DFT results

compound & symmetry & system & functional & remark & result \\
\hline
tetragonal Fe$_5$Ir & P4/mmm, tetragonal & - & r²SCAN & - & average volume per atom 12.3 Å³/atom \\
trigonal Li$_5$Hf$_3$N$_6$(0001) & P31m, trigonal & - & r²SCAN & - & E$_{surf}$ 0.63 J/m2 \\
wurtzite-stannite Cu$_2$MgSiS$_4$ & - & holes & r²SCAN + SOC & - & thermoelectric power (TEP) at 600 K with doping of 1e+18 per cubic centimetre 685 μV K⁻¹; thermoelectric power (TEP) at 600 K with doping of 1e+19 per cubic centimetre 487 μV K⁻¹; thermoelectric power (TEP) at 600 K with doping of 1e+20 per cubic centimetre 296 μV K⁻¹; thermoelectric power (TEP) at 600 K with doping of 1e+21 per cubic centimetre 138 μV K⁻¹ \\
Nb3S4 & P63/m & - & r²SCAN & - & nearest-neighbour Nb–S distance 2.46 angstrom \\
MoNi2Al & P4/mmm & - & PET-OMAD-S (machine-learned potential) & - & bulk elastic modulus 204 GPa \\
orthorhombic Y$_2$IrPdGa$_4$ & Amm2, orthorhombic & - & r²SCAN & - & reflectivity (450 nm) 43 %; reflectivity (550 nm) 50 %; reflectivity (633 nm) 51 %; reflectivity (650 nm) 51 % \\
monoclinic Tl$_3$BS$_3$ & P2$_1$/m, monoclinic & missing sulfur atom (V$_{S}$), site 4f at 0.25 0.59 0.18 & r²SCAN with HSE06 band edges & further charges may be stable & (2+/0) CTL above the VBM 1.45 eV; (2+/0) CTL below the CBM 0.30 eV \\
tetragonal Mg$_{14}$CrVO$_{16}$ & P4/mmm, tetragonal & - & r²SCAN & - & mean Cr spin magnetic moment including the spin polarization it induces 3.98 Bohr magnetons; mean V spin magnetic moment including the spin polarization it induces 2.96 Bohr magnetons \\
face-centered cubic Pd(100) on hexagonal LaSeF(10$\bar{1}$0) & - & - & r²SCAN+rVV10 & - & shortest nearest-neighbour distance across the interface 2.28 angstrom; dipole potential step across the interface 0.68 eV \\
ZrVI6 & P-31m & - & r²SCAN+D3(BJ) & not the ground state & largest atomic spin magnetic moment 2.647 Bohr magnetons \\
tetragonal Mg$_4$LaAl$_3$ & P4/mmm, tetragonal & -3% biaxial strain in the (100) plane & revTPSS & - & electronic density of states near the Fermi level (within about 0.2 eV) 0.350 states/eV per atom \\
monoclinic K$_3$AlO$_3$ & C2/m, monoclinic & - & r²SCAN & - & position of the strongest infrared absorption band 748 1/cm; intensity of the strongest IR band 551 km/mol; ΣI_IR 2638 km/mol; highest polar LO phonon frequency 810 1/cm \\
trigonal B$_3$AlNAs$_3$ & P3m1, trigonal & - & PBEsol & - & calculated bandgap energy 0.00 eV \\
BaIrAl2 & Cmcm & - & r²SCAN & metallic, and in good metals electrons carry most of the heat & electronic contribution to the thermal conductivity at 300 K (Wiedemann–Franz law) 25 W/(m·K); Pugh's ratio B/G 1.90; longitudinal elastic wave velocity (v$_l$) 4.06 km/s; transverse sound velocity 2.26 km/s; average acoustic velocity 2.52 km/s; θ$_{Debye}$ 260 K; glass limit of κ$_{lat}$ 0.57 W/(m·K) \\
Sr2MnAlO5 & Ima2 & - & HSE06 & - & highest Mn on-site moment magnitude within atom-centered spheres 3.28 Bohr magnetons \\
orthorhombic yttrium tritelluride & Cmcm, orthorhombic & - & revTPSS & - & cell parameter a 4.306 angstrom; unit cell dimension b 25.630 angstrom; lattice parameter c 4.311 angstrom \\
cubic tungsten(IV) oxide & Fm$\bar{3}$m, cubic & -1% biaxial strain in the (001) plane & PBEsol & without LO-TO splitting & ω$_{max}$(Γ) 570 1/cm \\
Nb2Co2Au & P4/mbm & - & r²SCAN & - & Re ε$_r$ at 633 nm wavelength 13; imaginary part of the dielectric function at 633 nm 26 \\
rhombohedral RaThSb$_2$ & R$\bar{3}$m, rhombohedral & - & r²SCAN+rVV10 shifted to the HSE06 gap & - & calculated excess of the optical onset over the energy gap 0.49 eV; direct optical absorption onset E$_{onset}$ at 10 μm⁻¹ 1.05 eV; α at 589 nm (direct transitions only) 35 per μm; ideal solar cell efficiency for a 0.5 μm thick absorber with direct absorption only 6.1 % \\
Zr3AgO & Cmcm & - & r²SCAN & - & reflectivity (450 nm) 53 %; reflectivity (550 nm) 58 %; reflectivity (633 nm) 58 %; reflectivity (650 nm) 58 % \\
BaLa2Cr2TiO9 & Cmmm & - & r²SCAN+U & - & E$_{hull}$ 19 meV per atom; mass per unit volume 6.54 g/cm3 \\
AuSn$_3$Te$_4$ & R3m, #160 & neutral antisite Te on the Au sublattice, supercell of 32 atoms & AM05 & - & electronic density of states near the Fermi level (within about 0.4 eV) 0.320 states/eV per atom \\
orthorhombic Sc$_3$Sb$_2$Te(011) & Immm, orthorhombic & outermost layer half a plane of Te, subsurface Sc & r²SCAN+rVV10 & - & work function 3.94 eV \\
In2RhS4 & Imma & - & r²SCAN & - & bulk elastic modulus 76 GPa \\
HfRh5Al4 & P4/mmm & - & r²SCAN & - & average Bader charge of Hf 1.56 e; average Bader charge of Rh -1.96 e; average Bader charge of Al 2.06 e \\
orthorhombic PdCuAuIn & Pmmm, orthorhombic & at 4.5 GPa & SevenNet-0 (machine-learned potential) & - & average volume per atom 16.0 Å³/atom \\
rhombohedral SrHgO$_2$ & R$\bar{3}$m, rhombohedral & electrons & HSE06 + SOC & - & peak τ-scaled power factor σS²/τ at 300 K 21 ×10¹⁰ W/(m K² s); peak τ-scaled power factor σS²/τ at 600 K 53 ×10¹⁰ W/(m K² s); peak τ-scaled power factor σS²/τ at 900 K 78 ×10¹⁰ W/(m K² s) \\
orthorhombic NiSiTe & Pca2$_1$, orthorhombic & at 600 K & r²SCAN & - & cubic force at classical thermal amplitudes (% of harmonic) 23; percentage of the inverse lifetime of heat-carrying phonons due to four-phonon collisions 6; percentage contribution of tunneling to thermal conductivity 3 \\
tetragonal Sr$_4$Ca$_3$Zn & P4/mmm, tetragonal & - & r²SCAN & - & average volume per atom 44.1 Å³/atom \\
tetragonal Sc$_3$Mg$_2$Zr & P4/mmm, tetragonal & - & r²SCAN & - & bulk elastic modulus 57 GPa \\
tetragonal CdSn$_3$Se$_4$ & P4/mmm, tetragonal & bismuth-for-tin substitution (Bi$_{Sn}$) (site 2 of 2), 1 in 12 & PET-MAD-S 1.6 (machine-learned potential) & - & ΔE$_{sub}$ 0.30 eV \\
RbKZnF4 & I4mm & - & r²SCAN & - & nearest-neighbour Zn–F distance 2.00 angstrom; nearest-neighbour Rb–F distance 2.71 angstrom; nearest-neighbour K–F distance 2.77 angstrom \\